{"formula": "RhBe2", "sg": "Fd-3m", "xc": "r²SCAN with the coupling to phonons", "r2SCAN Sommerfeld coefficient [mJ/(mol K²)]": 4.84}
{"formula": "cobalt metavanadate (CoV2O6)", "sg": "I4/mmm", "xc": "r²SCAN+U", "ρ_calc [g/cc]": 1.74}
{"formula": "HfSn2GeO8", "sg": "Cm", "xc": "DFT-PBE", "heat of formation [eV/atom]": -2.01}
{"formula": "RbSc2Cl2F5", "sg": "I4/mmm", "xc": "r²SCAN+rVV10", "heat of formation [eV/atom]": -3.53}
{"formula": "Cu2HgTeI2", "sg": "Cmc2_1", "xc": "the Wannier-Mott model (on r²SCAN's masses and permittivity)", "exciton Bohr radius (Wannier-Mott model) [Å]": 17.2, "exciton binding energy in the hydrogenic Wannier model [eV]": 0.057}
{"formula": "Li2CaCoO4", "sg": "I-42m", "xc": "DFT (r2SCAN)", "ρ_calc [g/cc]": 3.39, "energy relative to competing phases [meV atom⁻¹]": 93, "crystal binding energy relative to isolated atoms [eV/atom]": 4.69}
{"formula": "Ta2NbN3", "sg": "P-6", "xc": "DFT-PBEsol", "remark": "doubtful", "DOS near EF (about ±0.2 eV) [states/eV per atom]": 0.105}
{"formula": "lithium iron arsenide (LiFeAs)", "sg": "P4/nmm", "case": "(100) facet, 7.6 Å film", "xc": "DFT-PBE", "WF [eV]": 4.12}
{"formula": "Ba2TeI3", "sg": "P-1", "xc": "hybrid DFT (HSE06)", "calculated band-gap energy [eV]": 2.52}
{"formula": "Y6PdBr10", "sg": "P-1", "xc": "hybrid DFT (HSE06)", "calculated band-gap energy [eV]": 0.72}
{"formula": "ThZrI4", "sg": "P21/m", "xc": "r²SCAN+rVV10", "ρ_calc [g/cc]": 6.68, "energy relative to competing phases [meV atom⁻¹]": 35, "crystal binding energy relative to isolated atoms [eV/atom]": 4.16}
{"formula": "ZrBeB", "sg": "Immm", "xc": "DFT (r2SCAN)", "net spin moment [μB per atom]": 0.00}
{"formula": "K2Na6Ni3Ga4", "sg": "P-3m1", "xc": "r²SCAN+rVV10", "width of the photon-energy range with indefinite permittivity [eV]": 0.00, "C*": 13, "L*": 85, "a* (CIE 1976 L*a*b*)": 2, "b* color value (+ yellow, − blue)": 13, "lowest plasma energy Ep over electric-field directions [eV]": 1.90}
{"formula": "mixed-valence perovskite CsAuBr3", "xc": "r²SCAN+rVV10 with independent particles and HSE06's gap", "ion-clamped dielectric constant within the independent-particle approximation (IPA)": 11.11, "difference in optical absorption threshold between polarizations [eV]": 0.81}
{"formula": "MnBi2Te4", "sg": "R-3m", "case": "sheet, 2 layers", "xc": "PBE+D3(BJ)", "remark": "not the ground state", "cleaving energy [J m⁻²]": 0.44}
{"formula": "Cu4Au2O7", "sg": "C2", "xc": "r²SCANh", "calculated smallest valence-to-conduction band separation at the same k-point [eV]": 2.23, "ρ_calc [g/cc]": 7.93}
{"formula": "Na2MnP", "sg": "P4/nmm", "case": "double counting: fixed, kelvin: 600", "xc": "PBEsol+DMFT at 600 K with a fixed double counting", "smaller of the magnetic-ion shares of the valence and conduction band edge states in DMFT, taken as 0 when no gap exists or a wide band sets it [%]": 0.0}
{"formula": "K2Te", "sg": "Fm-3m", "xc": "DFT (r2SCAN)", "calculated smallest direct gap [eV]": 2.639}
{"formula": "Ac3SbSe2", "sg": "P6_3/mmc", "xc": "r²SCAN+rVV10", "net spin moment [μB per atom]": 0.00}
{"formula": "VO2F", "sg": "Cc", "xc": "r²SCAN+rVV10", "heat of formation [eV/atom]": -2.67}
{"formula": "Y2HfTaN5", "sg": "Cm", "xc": "DFT-PBEsol", "ρ_calc [g/cc]": 8.25}
{"formula": "Nd3Ru4Os2P6", "sg": "I4/mmm", "xc": "DFT (r2SCAN)", "ρ_calc [g/cc]": 9.22, "energy relative to competing phases [meV atom⁻¹]": 24, "DOS at the Fermi level [per eV per atom]": 0.39}
{"formula": "PbNbNBr4", "sg": "C2", "xc": "r²SCAN+rVV10", "heat of formation [eV/atom]": -0.90}
{"formula": "bismuth tellurochloride (BiTeCl)", "sg": "P6_3mc", "xc": "DFT (r2SCAN)", "optical permittivity ε_opt": 8.31}